Calculated properties

W<sub>4</sub>Mo<sub>3</sub> [Fmm2, #42] / DFT (PBEsol) / unit cell volume: 435.9 Å³ / number of atoms in the cell: 28 / volume per atom: 15.57 Å³
VFe<sub>4</sub>Pt<sub>5</sub> [P4/mmm, #123] / DFT (r2SCAN) / cell volume (Z = 1): 139.2 Å³
HgSc2Se4 [P-1] / r²SCAN+rVV10 / cell volume (Z = 1): 176.3 Å³ / volume per atom: 25.19 Å³
Pt<sub>4</sub>I<sub>5</sub>Br<sub>3</sub> [P1, #1] / PET-OMat-S (machine-learned potential) / unit cell volume: 453.1 Å³ / number of formula units Z: 1
Sr<sub>2</sub>HgSbO<sub>6</sub> [C2/m, #12] / r²SCAN+rVV10 / unit cell volume: 284.2 Å³ / number of formula units Z: 2
MoIr [R-3m, #166] / DFT (PBE) / unit cell volume (hexagonal axes, Z = 3): 90.36 Å³
Zr<sub>2</sub>TiBi [Cmcm, #63] / PET-MAD-S 1.6 (machine-learned potential) (remark: doubtful: it relaxed to a cell whose proportions differ from the given one's by over 8%) / cell volume V: 367.4 Å³ / number of atoms in the cell: 16
ordered GaTe<sub>0.5</sub>Se<sub>0.5</sub> [P-6m2, #187] / SevenNet-0+D3(BJ) (machine-learned potential) / unit cell volume (8 atoms): 217.1 Å³ / volume per atom: 27.14 Å³